Simulation summary

compound & space group & system & functional & remark & result \\
\hline
θ-aluminum oxide & C2/m, No. 12 & Be–vacancy pair moving on the Al sublattice, q = -4 & DFT-r2SCAN & The guest and the vacancy have formal charges of one sign, so they may repel, and be kept together only by the definition & migration barrier (along [0 1 0]) 2.20 eV; top of the highest hop in which the guest moves 2.00 eV; upper bound on the migration barrier (within the (1 0 0) plane) 2.58 eV; upper bound on the migration barrier (in all three dimensions) 3.20 eV \\
gallium arsenide (GaAs) & - & migration of the He interstitial, q = 0 & DFT-r2SCAN & - & migration barrier (in all three dimensions) 0.69 eV \\
monoclinic zirconium dioxide & P2$_1$/c, No. 14 & migration of the Pd interstitial, q = +2 & DFT-r2SCAN & - & migration barrier (within the (1 0 0) plane) 3.51 eV; upper bound on the migration barrier (in all three dimensions) 3.91 eV \\
4H-silicon carbide & - & O–vacancy pair moving on the C sublattice, q = 0 & CCSD(T) embedded in RPA+ & The region's orbitals weren't clearly set apart from the rest in both structures, so the two regions may not be alike; this method missed its lab check & migration barrier (within the (0 0 1) plane) 3.23 eV \\